{"compound": "Ga5Cu2Sc4", "space_group": "P2/m", "method": "r2SCAN", "plasma frequency ωp [eV]": 4.18, "RMS Fermi velocity [×10⁵ m/s]": 4.32, "product of electrical resistivity ρ and carrier mean free path λ [×10⁻¹⁶ Ω m²]": 13.0, "ħω_p,min [eV]": 3.39, "ωp,max [eV]": 5.13, "ρλ along the most favorable axis [×10⁻¹⁶ Ω m²]": 9.27}